Computed values

1. SrCO₃ (P2₁/m, monoclinic): DFT-r2SCAN total magnetic moment 0.00 μB per formula unit
2. weberite Pb₂Sb₂O₇ (Ima2, orthorhombic): DFT-r2SCAN total magnetic moment 0.00 μB per formula unit
3. Y₅Co (C2/m, monoclinic): DFT-r2SCAN total magnetic moment 0.00 μB per formula unit
4. V₂MoMn₃ (P4/mmm, tetragonal): DFT-r2SCAN total magnetic moment 2.03 μB per formula unit
5. Mn₇Os (I4/mmm, tetragonal): DFT-r2SCAN (remark: another spin order may be lower) total magnetic moment 1.67 μB per formula unit
6. Hg₃Se₂Cl₂ (I2₁3, cubic): DFT-PBE total magnetic moment 0.00 μB per formula unit
7. HgZn₃Se₄ (P-43m, cubic): r²SCAN+rVV10 total magnetic moment 0.00 μB per formula unit
8. ZrTi₃As₂ (I4mm, tetragonal): r²SCAN+rVV10 total magnetic moment 0.00 μB per formula unit